Th2AlAs (space group Cmcm); r2SCAN; unit cell volume 438.7 Å³; number of atoms in the cell 16
HfTiC2 (space group I41/amd); r2SCAN; unit cell volume 182.1 Å³; number of atoms in the cell 16; volume per atom 11.38 Å³
VWPt2 (space group P4/mmm); r2SCAN; unit cell volume 58.80 Å³; number of formula units Z 1
alpha-dimagnesium tricarbide; HSEsol; cell volume V (10 atoms) 123.5 Å³; volume per atom 12.35 Å³
ordered In0.25Ga0.75Sb0.75As0.25 (space group Pmn2_1, orthorhombic); r2SCAN+rVV10; volume of the conventional unit cell (16 atoms) 452.2 Å³; volume per atom 28.26 Å³
Ba2SeO5 (space group I4mm); HSE06+D3; conventional cell volume (16 atoms) 263.8 Å³
CuCaGe2O6 (space group P2_1/c, monoclinic); r2SCAN; unit cell volume (Z = 4) 469.6 Å³
rhombohedral KNbO3 (space group R3m); MACE-MPA-0 (machine-learned potential); unit cell volume (hexagonal axes) 205.8 Å³; number of atoms in the cell 15
α-MgLiP; r2SCAN; unit cell volume (Z = 4) 214.2 Å³
rock-salt lead(II) telluride (space group Fm-3m, cubic); SCAN; unit cell volume 272.7 Å³; number of atoms in the cell 8; volume per atom 34.09 Å³
TiLi2N2 (space group P-3m1, trigonal); rev-vdW-DF2; volume of the conventional unit cell (Z = 1) 44.46 Å³
ordered Ag2Te0.5Se2.5 (space group I4/m, tetragonal); r2SCAN; unit-cell volume 437.6 Å³; number of atoms in the cell 20; volume per atom 21.88 Å³
HfCuNaSe3 (space group Pnma, orthorhombic); r2SCAN; cell volume (Z = 4) 534.2 Å³
La3AsTe3 (space group R3c, rhombohedral); r2SCAN+rVV10; cell volume V (hexagonal axes, Z = 6) 1298 Å³
AlGaAs2 (space group P3m1, trigonal); SevenNet-l3i5+D3(BJ) (machine-learned potential); cell volume 91.45 Å³; number of formula units Z 1; volume per atom 22.86 Å³
HfRb2ClBr5 (space group I4mm, tetragonal); HSE06 (remark: doubtful: two programs disagree under PBEsol); volume of the unit cell (Z = 2) 631.1 Å³
HfHgO3 (space group R-3c, rhombohedral); r2SCANh; volume of the unit cell (hexagonal axes) 388.8 Å³; number of formula units Z 6
Li2MgSiSe4 (space group I-42m, tetragonal); PBEsol; cell volume V (16 atoms) 372.4 Å³
Be2Mn2Al3Rh5Se16 (space group P2); r2SCAN; unit cell volume (Z = 1) 561.1 Å³
Mn2NiRb2O6 (space group C2/m, monoclinic); r2SCAN; unit-cell volume (Z = 2) 290.4 Å³; volume per atom 13.20 Å³
Pt3Nb2 (space group I4/mmm, tetragonal); r2SCAN; unit cell volume (Z = 2) 162.9 Å³; volume per atom 16.29 Å³
Cu2YAs2Te2O4 (space group I4/mmm, tetragonal); rev-vdW-DF2; unit-cell volume 358.5 Å³; number of atoms in the cell 22; volume per atom 16.30 Å³
Al2NiCo2Ti (space group Amm2, orthorhombic); PBEsol; unit cell volume (Z = 2) 142.7 Å³
Pt5Cu3 (space group R-3m); r2SCAN; cell volume V (hexagonal axes, 24 atoms) 337.7 Å³; volume per atom 14.07 Å³